DFT-r2SCAN gives Ca2MgN2 (Cmc21) a volume of the unit cell of 295.0 Å³ and a number of atoms in the cell of 20.

BLYP gives V5Ge3 (I4/mcm, tetragonal) a volume of the unit cell (Z = 4) of 463.0 Å³.

r²SCAN+rVV10 predicts that C12H12CoN10O10S2 (P-1, triclinic) has a volume of the unit cell of 495.4 Å³ and a number of formula units Z of 1.

DFT-PBE gives MoTiN2 (P-6m2, hexagonal) a volume of the unit cell of 39.26 Å³ and a number of atoms in the cell of 4.

DFT-r2SCAN gives Sn2GeC (P-6m2) a volume of the unit cell of 185.4 Å³, a number of atoms in the cell of 8 and a volume per atom of 23.18 Å³.

DFT-r2SCAN predicts that Ag3LiO4 (P-43n, cubic) has a volume of the unit cell of 193.3 Å³, a number of formula units Z of 2 and a volume per atom of 12.08 Å³.

DFT-PBEsol predicts that Co2B (I4/mcm, tetragonal) has a volume of the unit cell of 100.6 Å³ and a number of formula units Z of 4.

DFT-PBEsol gives Lu4CTe3 (Cmmm) a volume of the unit cell of 377.1 Å³, a number of atoms in the cell of 16 and a volume per atom of 23.57 Å³.